When NbW2MoS8 [Pmm2] is calculated with PBE+D3(BJ), the volume of the unit cell (Z = 1) is 211.2 Å³. When Na3LaBr6 [R3] is calculated with DFT-r2SCAN, the volume of the unit cell (hexagonal axes, 30 atoms) is 972.6 Å³ and the volume per atom is 32.42 Å³. We ran DFT-PBEsol on Sn3SiGe4 [#156] and found that its volume of the unit cell (8 atoms) is 212.8 Å³ and its volume per atom is 26.60 Å³. We ran r2SCAN+D4 on Cs2Au2Zn2Te3Se [Cm] and found that its volume of the unit cell is 658.9 Å³ and its number of atoms in the cell is 20. We ran DFT-r2SCAN on Ta2MoIr [#123] and found that its volume of the unit cell (4 atoms) is 65.51 Å³. We ran DFT-r2SCAN on CaSc2Zn3 [P4/mmm] and found that its volume of the unit cell (6 atoms) is 120.9 Å³. We ran r2SCAN+rVV10 on MnBr2 [#164] and found that its volume of the unit cell (Z = 1) is 79.41 Å³. When KNaMg2Si4O10F2 [#12] is calculated with DFT-HSE06, the volume of the unit cell is 491.5 Å³ and the number of formula units Z is 2.